First-principles data

## Ce6SbS12 (R-3)
r2SCAN+rVV10 results
main component V_zz of the EFG tensor at Sb: 0.72 ×10²¹ V/m²
quadrupole asymmetry parameter for antimony: 0.06
Sb quadrupolar coupling magnitude: 9.43 MHz
frequency of the uppermost Sb NQR line: 2.83 MHz

## TiNbPt2 (P4/mmm)
r2SCAN meta-GGA results
main component V_zz of the EFG tensor at Ti: 0.05 ×10²¹ V/m²
quadrupole asymmetry parameter for titanium: 0.00
quadrupole asymmetry parameter for niobium: 0.00

## W2FeLiO8 (C2/c, no. 15)
r2SCAN+U results
main component V_zz of the EFG tensor at Li: -0.02 ×10²¹ V/m²
quadrupole asymmetry parameter for lithium: 0.81
Li quadrupolar coupling magnitude: 0.019 MHz
frequency of the uppermost Li NQR line: 0.011 MHz
main component V_zz of the EFG tensor at Fe: 2.56 ×10²¹ V/m²
quadrupole asymmetry parameter for iron: 0.46

## Pd2CaSr2 (P4/mbm, no. 127)
r2SCAN meta-GGA results
main component V_zz of the EFG tensor at Sr: 4.60 ×10²¹ V/m²
quadrupole asymmetry parameter for strontium: 0.47
Sr quadrupolar coupling magnitude: 33.9 MHz
frequency of the uppermost Sr NQR line: 5.55 MHz
main component V_zz of the EFG tensor at Ca: 2.11 ×10²¹ V/m²
quadrupole asymmetry parameter for calcium: 0.00

## RhTiCa (P4/nmm, no. 129)
r2SCAN meta-GGA results
main component V_zz of the EFG tensor at Ca: -0.71 ×10²¹ V/m²
quadrupole asymmetry parameter for calcium: 0.00
Ca quadrupolar coupling magnitude: 0.703 MHz
frequency of the uppermost Ca NQR line: 0.151 MHz
main component V_zz of the EFG tensor at Ti: 2.74 ×10²¹ V/m²
quadrupole asymmetry parameter for titanium: 0.00

## Pd3TlO4 (Fm-3m, no. 225)
r2SCAN meta-GGA results
main component V_zz of the EFG tensor at O: -6.88 ×10²¹ V/m²
quadrupole asymmetry parameter for oxygen: 0.00
O quadrupolar coupling magnitude: 4.26 MHz
frequency of the uppermost O NQR line: 1.28 MHz

## Ag2YO4 (C2/c, no. 15)
r2SCAN meta-GGA results
main component V_zz of the EFG tensor at Y: 1.10 ×10²¹ V/m²
quadrupole asymmetry parameter for yttrium: 0.80

## In2PdGd (Cmcm, no. 63)
r2SCAN meta-GGA results
main component V_zz of the EFG tensor at Gd: 9.26 ×10²¹ V/m²
quadrupole asymmetry parameter for gadolinium: 0.73
Gd quadrupolar coupling magnitude: 284 MHz
frequency of the uppermost Gd NQR line: 154 MHz
main component V_zz of the EFG tensor at Pd: -3.96 ×10²¹ V/m²
quadrupole asymmetry parameter for palladium: 0.08

## C15H10CsNO5 (P21)
r2SCAN+rVV10 results
main component V_zz of the EFG tensor at Cs: -15.2 ×10²¹ V/m²
quadrupole asymmetry parameter for cesium: 0.31
Cs quadrupolar coupling magnitude: 1.26 MHz
frequency of the uppermost Cs NQR line: 0.267 MHz
main component V_zz of the EFG tensor at N: -6.68 ×10²¹ V/m²
quadrupole asymmetry parameter for nitrogen: 0.04

## Mo2Nb6Hf (C2/m, no. 12)
r2SCAN meta-GGA results
main component V_zz of the EFG tensor at Hf: -6.30 ×10²¹ V/m²
quadrupole asymmetry parameter for hafnium: 0.51
Hf quadrupolar coupling magnitude: 514 MHz
frequency of the uppermost Hf NQR line: 107 MHz
main component V_zz of the EFG tensor at Mo: 2.43 ×10²¹ V/m²
quadrupole asymmetry parameter for molybdenum: 0.06

## Rb6UMo4O18 (C2/c)
r2SCAN meta-GGA results
main component V_zz of the EFG tensor at U: 81.7 ×10²¹ V/m²
quadrupole asymmetry parameter for uranium: 0.09

## Co2SrGeAs (I4mm, no. 107)
r2SCAN meta-GGA results
main component V_zz of the EFG tensor at Sr: -3.00 ×10²¹ V/m²
quadrupole asymmetry parameter for strontium: 0.20
Sr quadrupolar coupling magnitude: 22.1 MHz
frequency of the uppermost Sr NQR line: 3.68 MHz
main component V_zz of the EFG tensor at Co: -2.87 ×10²¹ V/m²
quadrupole asymmetry parameter for cobalt: 0.43

## Al3V4Sc2C3 i-MAX phase
r2SCAN meta-GGA results
main component V_zz of the EFG tensor at Sc: 1.66 ×10²¹ V/m²
quadrupole asymmetry parameter for scandium: 0.63
Sc quadrupolar coupling magnitude: 8.81 MHz
frequency of the uppermost Sc NQR line: 1.81 MHz

## Ga2ZnMn (P4/mmm, no. 123)
r2SCAN meta-GGA results
main component V_zz of the EFG tensor at Mn: 0.58 ×10²¹ V/m²
quadrupole asymmetry parameter for manganese: 0.00
Mn quadrupolar coupling magnitude: 4.66 MHz
frequency of the uppermost Mn NQR line: 1.40 MHz
main component V_zz of the EFG tensor at Zn: 2.13 ×10²¹ V/m²
quadrupole asymmetry parameter for zinc: 0.00

## Cd2BaP2 (P-3m1, no. 164)
r2SCAN+rVV10 results
main component V_zz of the EFG tensor at P: -1.01 ×10²¹ V/m²
quadrupole asymmetry parameter for phosphorus: 0.00

## Co5SbO8 (C2/c, no. 15)
r2SCAN+U results
main component V_zz of the EFG tensor at Sb: -1.86 ×10²¹ V/m²
quadrupole asymmetry parameter for antimony: 0.76
Sb quadrupolar coupling magnitude: 24.4 MHz
frequency of the uppermost Sb NQR line: 6.73 MHz

## C8H6BrN (P-1, no. 2)
r2SCAN+rVV10 results
main component V_zz of the EFG tensor at N: -7.69 ×10²¹ V/m²
quadrupole asymmetry parameter for nitrogen: 0.18
N quadrupolar coupling magnitude: 3.80 MHz
frequency of the uppermost N NQR line: 3.03 MHz
main component V_zz of the EFG tensor at Br: 76.5 ×10²¹ V/m²
quadrupole asymmetry parameter for bromine: 0.14

## C20H22N4O6S2 (P-1, no. 2)
r2SCAN+rVV10 results
main component V_zz of the EFG tensor at S: -20.4 ×10²¹ V/m²
quadrupole asymmetry parameter for sulfur: 0.40
S quadrupolar coupling magnitude: 34.2 MHz
frequency of the uppermost S NQR line: 17.6 MHz

## RhLuO3 perovskite
r2SCAN meta-GGA results
main component V_zz of the EFG tensor at Lu: -21.8 ×10²¹ V/m²
quadrupole asymmetry parameter for lutetium: 0.59
Lu quadrupolar coupling magnitude: 1841 MHz
frequency of the uppermost Lu NQR line: 380 MHz
main component V_zz of the EFG tensor at Rh: 2.79 ×10²¹ V/m²
quadrupole asymmetry parameter for rhodium: 0.73

## AuPd9Ca3B2 (P-3m1, no. 164)
r2SCAN meta-GGA results
main component V_zz of the EFG tensor at B: -0.15 ×10²¹ V/m²
quadrupole asymmetry parameter for boron: 0.00
B quadrupolar coupling magnitude: 0.152 MHz
frequency of the uppermost B NQR line: 0.076 MHz

## ScAgSe2 (R3m, no. 160)
r2SCAN meta-GGA results
main component V_zz of the EFG tensor at Ag: -7.43 ×10²¹ V/m²
quadrupole asymmetry parameter for silver: 0.00
main component V_zz of the EFG tensor at Sc: -0.113 ×10²¹ V/m²
quadrupole asymmetry parameter for scandium: 0.00
Sc quadrupolar coupling magnitude: 0.602 MHz
frequency of the uppermost Sc NQR line: 0.129 MHz

## InCu5Th (Pnma, no. 62)
r2SCAN meta-GGA results
main component V_zz of the EFG tensor at Th: 2.78 ×10²¹ V/m²
quadrupole asymmetry parameter for thorium: 0.19
Th quadrupolar coupling magnitude: 209 MHz
frequency of the uppermost Th NQR line: 62.3 MHz
main component V_zz of the EFG tensor at In: -5.76 ×10²¹ V/m²
quadrupole asymmetry parameter for indium: 0.11

## Tc2EuO8 (P-3m1, no. 164)
r2SCAN+rVV10 results
main component V_zz of the EFG tensor at Tc: 4.83 ×10²¹ V/m²
quadrupole asymmetry parameter for technetium: 0.00
Tc quadrupolar coupling magnitude: 15.1 MHz
frequency of the uppermost Tc NQR line: 2.51 MHz

## Ir3InAl2 (P4/mmm)
r2SCAN meta-GGA results
main component V_zz of the EFG tensor at In: -5.13 ×10²¹ V/m²
quadrupole asymmetry parameter for indium: 0.00
In quadrupolar coupling magnitude: 95.8 MHz
frequency of the uppermost In NQR line: 16.0 MHz
main component V_zz of the EFG tensor at Al: -0.12 ×10²¹ V/m²
quadrupole asymmetry parameter for aluminum: 0.00